AgCuFr2O4 [Amm2] | HSE06 | volume of the unit cell 391.8 Å³ | number of formula units Z 2
O7SnTiW [R-3m] | r²SCAN+rVV10 | volume of the unit cell (hexagonal axes, 60 atoms) 802.8 Å³
BeCaHN [P3m1] | SevenNet-0 (machine-learned potential) | volume of the unit cell 41.09 Å³ | number of atoms in the cell 4
CrMn2Ni [P4/mmm] | optPBE-vdW (remark: doubtful) | volume of the unit cell 48.13 Å³ | number of formula units Z 1
Ta2Fe3Sn [P63/mmc] | r2SCAN | volume of the unit cell (Z = 2) 179.3 Å³
Cs2MoOF5 [I4mm] | HSE06 | volume of the unit cell 401.5 Å³ | number of formula units Z 2
Cu2Al2S3O [Pm] | r2SCAN | volume of the unit cell (Z = 1) 121.1 Å³ | volume per atom 15.14 Å³
Pb3Se4Sn [I4/mmm] | PBEsol | volume of the unit cell (16 atoms) 446.7 Å³
Cu2Rb2STe [Amm2] | HSE06 | volume of the unit cell (12 atoms) 424.7 Å³
AlCuHg2Se4 [I-4] | r²SCAN+rVV10 | volume of the unit cell (Z = 2) 397.4 Å³ | volume per atom 24.84 Å³
Ba2Bi2Mg [Ibam] | r2SCAN | volume of the unit cell (20 atoms) 795.1 Å³
Ca2K3O6U [C2/m] | r²SCAN+U | volume of the unit cell 387.1 Å³ | number of atoms in the cell 24
fluorite-type Al2Pt | EAM (force field) | volume of the unit cell (12 atoms) 202.7 Å³
Al7Cu [Cmmm] | EAM (force field) | volume of the unit cell (Z = 2) 256.7 Å³
ClH2Y [R-3m] | r²SCAN+D4 | volume of the unit cell (hexagonal axes) 347.0 Å³ | number of atoms in the cell 24
Au4BaGa4 [P4/nbm] | r2SCAN | volume of the unit cell (18 atoms) 388.8 Å³
Al3AuGa3La [P4mm] | PET-OMAD-S (machine-learned potential) | volume of the unit cell (8 atoms) 155.1 Å³ | volume per atom 19.38 Å³
AlBiInP [P3m1] | revTPSS | volume of the unit cell 112.5 Å³ | number of atoms in the cell 4
Pb4SnTe6Zn [P-3m1] | PBE | volume of the unit cell (Z = 1) 395.6 Å³
CuInSr [P2_1/m] | r2SCAN | volume of the unit cell 160.5 Å³ | number of atoms in the cell 6
Ag3LiO6Ru2 [C2/m] | PBE | volume of the unit cell (Z = 2) 304.6 Å³
MoSTe [P6_3mc] | HSE06+D3 | volume of the unit cell (Z = 2) 116.4 Å³
chalcopyrite ZnSiP2 [I-42d] | RPBE | volume of the unit cell 317.3 Å³ | number of formula units Z 4 | volume per atom 19.83 Å³
ScIn3O3 [P-31m] | r2SCAN | volume of the unit cell 247.0 Å³ | number of formula units Z 2